Sc₃Ru₂Au [P4/mmm]; r²SCAN; ρ 8.58 g/cc; E_hull (compound itself excluded from the hull) -18 meV/atom; atomization energy per atom 5.43 eV/atom; density of states at the Fermi energy 0.39 per eV per atom
IrO₃F [P-1]; r2SCAN+rVV10; ρ 6.61 g/cc; E_hull (compound itself excluded from the hull) 39 meV/atom; atomization energy per atom 4.26 eV/atom
MgCN₂ [R-3m]; r²SCAN; ρ 2.46 g/cc; E_hull (compound itself excluded from the hull) -317 meV/atom; atomization energy per atom 5.48 eV/atom
BaAu2As4 [Fddd]; r²SCAN; ρ 7.65 g/cc; E_hull (compound itself excluded from the hull) -31 meV/atom; atomization energy per atom 3.43 eV/atom